DFT results

Ba₂CuZn₂P₃ (P6₃/mmc) (at 300 K) was studied in r2SCAN meta-GGA, where its single-grain lattice thermal conductivity κ_l (a axis, 100 nm grain) equals 3.0 W/mK, its intragrain lattice thermal conductivity along b for a grain size of 100 nm equals 3.0 W/mK and its c-axis κ_ph within one 100 nm crystallite equals 2.0 W/mK.

Li8PtO6 (R-3) (at 300 K) was studied in r2SCAN meta-GGA, where its single-grain lattice thermal conductivity κ_l (a axis, 100 nm grain) equals 3.8 W/mK, its intragrain lattice thermal conductivity along b for a grain size of 100 nm equals 3.8 W/mK and its c-axis κ_ph within one 100 nm crystallite equals 4.4 W/mK.

Y₃BiS₆ (R-3) (at 300 K) was studied in r2SCAN+rVV10, where its single-grain lattice thermal conductivity κ_l (a axis, 100 nm grain) equals 1.8 W/mK, its intragrain lattice thermal conductivity along b for a grain size of 100 nm equals 1.8 W/mK and its c-axis κ_ph within one 100 nm crystallite equals 1.8 W/mK.

AgCuAl2Se4 (I-42m) (at 300 K) was studied in r2SCAN meta-GGA, where its single-grain lattice thermal conductivity κ_l (a axis, 100 nm grain) equals 1.8 W/mK, its intragrain lattice thermal conductivity along b for a grain size of 100 nm equals 1.8 W/mK and its c-axis κ_ph within one 100 nm crystallite equals 0.92 W/mK.

Within r2SCAN+U, K₂MnNb₆Cl₁₈ (R-3) (at 300 K) is found to have a single-grain lattice thermal conductivity κ_l (a axis, 100 nm grain) of 0.51 W/mK, an intragrain lattice thermal conductivity along b for a grain size of 100 nm of 0.51 W/mK and a c-axis κ_ph within one 100 nm crystallite of 0.57 W/mK.

LaCu₂O₄ (C2/c) (at 300 K) was studied in r2SCAN meta-GGA, where its single-grain lattice thermal conductivity κ_l (a axis, 100 nm grain) equals 6.7 W/mK, its intragrain lattice thermal conductivity along b for a grain size of 100 nm equals 7.4 W/mK and its c-axis κ_ph within one 100 nm crystallite equals 6.7 W/mK.

Cu2Cr3HfS8 (Pmna) (at 600 K) was studied in r2SCAN meta-GGA (remark: metallic, and in good metals electrons carry most of the heat; the lattice part leaves out scattering by electrons, so may be too high), where its single-grain lattice thermal conductivity κ_l (a axis, 100 nm grain) equals 2.1 W/mK, its intragrain lattice thermal conductivity along b for a grain size of 100 nm equals 1.7 W/mK and its c-axis κ_ph within one 100 nm crystallite equals 1.9 W/mK.

Within r2SCAN+U, Mg₅CoO₆ (C2/m) (at 600 K) is found to have a single-grain lattice thermal conductivity κ_l (a axis, 100 nm grain) of 8.2 W/mK, an intragrain lattice thermal conductivity along b for a grain size of 100 nm of 7.2 W/mK and a c-axis κ_ph within one 100 nm crystallite of 7.9 W/mK.

Within r2SCAN meta-GGA, scheelite-type HfSiO₄ (at 600 K) is found to have a single-grain lattice thermal conductivity κ_l (a axis, 100 nm grain) of 5.9 W/mK, an intragrain lattice thermal conductivity along b for a grain size of 100 nm of 5.9 W/mK and a c-axis κ_ph within one 100 nm crystallite of 4.2 W/mK.

Within r2SCAN meta-GGA, Sr₃MgIrO₆ (R-3c) (at 300 K) is found to have a single-grain lattice thermal conductivity κ_l (a axis, 100 nm grain) of 2.6 W/mK, an intragrain lattice thermal conductivity along b for a grain size of 100 nm of 2.6 W/mK and a c-axis κ_ph within one 100 nm crystallite of 4.0 W/mK.

BaY₂F₈ (P4/mmm) (at 300 K) was studied in r2SCAN meta-GGA, where its single-grain lattice thermal conductivity κ_l (a axis, 100 nm grain) equals 3.8 W/mK, its intragrain lattice thermal conductivity along b for a grain size of 100 nm equals 3.8 W/mK and its c-axis κ_ph within one 100 nm crystallite equals 2.4 W/mK.

Y₂NiMnO₆ (P2₁/c) (at 300 K) was studied in r2SCAN+U, where its single-grain lattice thermal conductivity κ_l (a axis, 100 nm grain) equals 4.7 W/mK, its intragrain lattice thermal conductivity along b for a grain size of 100 nm equals 4.6 W/mK and its c-axis κ_ph within one 100 nm crystallite equals 4.9 W/mK.

Within r2SCAN+rVV10, GeAsTe (Pnna) (at 600 K) is found to have a single-grain lattice thermal conductivity κ_l (a axis, 100 nm grain) of 1.2 W/mK, an intragrain lattice thermal conductivity along b for a grain size of 100 nm of 1.1 W/mK and a c-axis κ_ph within one 100 nm crystallite of 0.23 W/mK.

Within r2SCAN+rVV10, ZnIn₂TeSe₃ (P1) (at 300 K) is found to have a single-grain lattice thermal conductivity κ_l (a axis, 100 nm grain) of 2.5 W/mK, an intragrain lattice thermal conductivity along b for a grain size of 100 nm of 2.6 W/mK and a c-axis κ_ph within one 100 nm crystallite of 2.9 W/mK.

Within r2SCAN+rVV10, CuIn₅Te₈ (P-42m) (at 300 K) is found to have a single-grain lattice thermal conductivity κ_l (a axis, 100 nm grain) of 1.6 W/mK, an intragrain lattice thermal conductivity along b for a grain size of 100 nm of 1.6 W/mK and a c-axis κ_ph within one 100 nm crystallite of 1.2 W/mK.

YWN₃ (Ama2) (at 300 K) was studied in r2SCAN meta-GGA, where its single-grain lattice thermal conductivity κ_l (a axis, 100 nm grain) equals 6.8 W/mK, its intragrain lattice thermal conductivity along b for a grain size of 100 nm equals 2.5 W/mK and its c-axis κ_ph within one 100 nm crystallite equals 2.3 W/mK.

BaCa2As2 (P-3m1) (at 300 K) was studied in r2SCAN+rVV10, where its single-grain lattice thermal conductivity κ_l (a axis, 100 nm grain) equals 2.5 W/mK, its intragrain lattice thermal conductivity along b for a grain size of 100 nm equals 2.5 W/mK and its c-axis κ_ph within one 100 nm crystallite equals 1.8 W/mK.

SbAsP₂ (Cm) (at 600 K) was studied in r2SCAN+rVV10, where its single-grain lattice thermal conductivity κ_l (a axis, 100 nm grain) equals 0.83 W/mK, its intragrain lattice thermal conductivity along b for a grain size of 100 nm equals 7.5 W/mK and its c-axis κ_ph within one 100 nm crystallite equals 1.7 W/mK.

BaGa₂As₂ (P2₁/c) (at 300 K) was studied in r2SCAN+rVV10, where its single-grain lattice thermal conductivity κ_l (a axis, 100 nm grain) equals 1.5 W/mK, its intragrain lattice thermal conductivity along b for a grain size of 100 nm equals 1.6 W/mK and its c-axis κ_ph within one 100 nm crystallite equals 1.9 W/mK.

Within r2SCAN+U, orthorhombic HoCrO₃ (at 300 K) is found to have a single-grain lattice thermal conductivity κ_l (a axis, 100 nm grain) of 5.3 W/mK, an intragrain lattice thermal conductivity along b for a grain size of 100 nm of 5.0 W/mK and a c-axis κ_ph within one 100 nm crystallite of 4.9 W/mK.

Within r2SCAN+rVV10, In4SnSe8 (R3m) (at 300 K) is found to have a single-grain lattice thermal conductivity κ_l (a axis, 100 nm grain) of 0.99 W/mK, an intragrain lattice thermal conductivity along b for a grain size of 100 nm of 0.99 W/mK and a c-axis κ_ph within one 100 nm crystallite of 1.1 W/mK.

Gd₄GeO₈ (Pnma) (at 600 K) was studied in r2SCAN meta-GGA, where its single-grain lattice thermal conductivity κ_l (a axis, 100 nm grain) equals 1.1 W/mK, its intragrain lattice thermal conductivity along b for a grain size of 100 nm equals 1.6 W/mK and its c-axis κ_ph within one 100 nm crystallite equals 1.6 W/mK.

Within r2SCAN meta-GGA, Ho₂Cu(SO₄)₂(TeO₃)₂ (P-1) (at 300 K) is found to have a single-grain lattice thermal conductivity κ_l (a axis, 100 nm grain) of 2.2 W/mK, an intragrain lattice thermal conductivity along b for a grain size of 100 nm of 1.4 W/mK and a c-axis κ_ph within one 100 nm crystallite of 1.5 W/mK.

Mg₂ZnSb₂ (P3m1) (at 300 K) was studied in r2SCAN meta-GGA, where its single-grain lattice thermal conductivity κ_l (a axis, 100 nm grain) equals 1.3 W/mK, its intragrain lattice thermal conductivity along b for a grain size of 100 nm equals 1.3 W/mK and its c-axis κ_ph within one 100 nm crystallite equals 0.79 W/mK.